DFT results

We ran PET-OMat-S (machine-learned potential) on LaTiNi₂Ge₂ [P3̄m1] and found that its cell volume (Z = 1) is 105.2 Å³. We ran DFT-PBEsol on cubic SrVO₃ [Pm3̄m] and found that its cell volume (Z = 1) is 55.57 Å³. When CaSnZnO₃ [P4mm] is calculated with rev-vdW-DF2, the cell volume (12 atoms) is 187.3 Å³ and the volume per atom is 15.60 Å³. We ran DFT-r2SCAN on TiTaO₄ [Cmmm] and found that its cell volume is 134.6 Å³ and its number of formula units Z is 2. When Er2ScAs3 [Immm] is calculated with r²SCAN+rVV10, the cell volume (Z = 2) is 269.0 Å³ and the volume per atom is 22.42 Å³. We ran r²SCAN+rVV10 on Ge₅Te₃ [C2/m] and found that its cell volume (64 atoms) is 1869 Å³. We ran r²SCAN+rVV10 on NiPdTe₂ [Immm] and found that its cell volume is 181.4 Å³ and its number of formula units Z is 2. When HfZrTi₂Cu₄Si₈ [I4mm] is calculated with DFT-PBEsol, the cell volume is 453.2 Å³, the number of formula units Z is 2 and the volume per atom is 14.16 Å³. When SrZnC [C2/m] is calculated with DFT-r2SCAN, the cell volume (Z = 4) is 266.6 Å³ and the volume per atom is 22.22 Å³. We ran DFT-r2SCAN on palmierite-type Ba₃Nb₂O₈ and found that its cell volume (hexagonal axes) is 679.0 Å³ and its number of atoms in the cell is 39. When Cd₂HgSSe₂ [Cmc2₁] is calculated with DFT-r2SCAN, the cell volume is 669.1 Å³ and the number of formula units Z is 4. We ran rVV10 on W2Mo3S2Se8 [Cm] and found that its cell volume is 624.1 Å³ and its number of formula units Z is 2. When Ti₂SnO₆ [P3̄1m] is calculated with DFT-r2SCAN, the cell volume (9 atoms) is 96.84 Å³. When CaCuPt₂O₆ [C2/m] is calculated with r²SCAN+U, the cell volume (40 atoms) is 443.2 Å³. When EuCdGeS₄ [Ama2] is calculated with rev-vdW-DF2, the cell volume (Z = 4) is 657.2 Å³ and the volume per atom is 23.47 Å³. We ran EAM (force field) on WPdNi₂ [I4̄m2] and found that its cell volume is 106.4 Å³ and its number of atoms in the cell is 8.